Q: What does DFT-PBEsol give for In3Li (space group Pm-3m, cubic) (with the lattice vectors of In3Ga)?
A: The Drude plasma energy (mean over directions) is 8.657 eV and the resistivity times mean free path, ρλ (mean over directions) is 8.437 10⁻¹⁶ Ω m².